Simulation summary

compound, space group, system, theory, remark, result
cryolite-type CrNa3F6, -, -, DFT-HSE06, -, calculated direct gap Eg^dir 5.99 eV
ReMg2LiN4, No. 31, 600 K, DFT-r2SCAN, -, Λ_median of heat-carrying phonons 28 nm; median group speed of heat-conducting phonon modes 3.1 km s⁻¹; τ_median of heat-conducting phonons 8.9 ps
beta-TaLi3O4, -, "O 1s photoelectron line, reference: IrO2, in space group 136", DFT-r2SCAN, -, binding energy EB (E_VBM = 0) 527.86 eV; BE shift -2.14 eV; core-level shift in the initial-state approximation -3.99 eV; relaxation contribution to the binding energy shift 1.85 eV
NbAlSr2O6, No. 225, "Ta-for-Sr substitution, sublattice concentration 1/8", DFT-HSE06, doubtful, largest single-site spin moment (m_max) 0.435 μB
SrPd4Pt, Cmmm, -, DFT-r2SCAN, -, real part of the dielectric constant at a wavelength of 633 nm -8.7; ε2 at 633 nm 18
YPt2–SiGe(001) interface, -, -, DFT-r2SCAN, -, areal energy density of the interface -0.02 J/m^2
Sb2TeSe2, No. 160, -, r2SCAN+rVV10, -, E_f -0.23 eV/atom
CrB-type TaB, -, 300 K, DFT-r2SCAN, "metallic, and in good metals electrons carry most of the heat; the lattice part leaves out scattering by electrons, so may be too high", Wiedemann–Franz estimate of κe at room temperature 81 W/mK; κL along a 150 W/mK; LTC along the b-axis 120 W/mK; κ_lat (c axis) 190 W/mK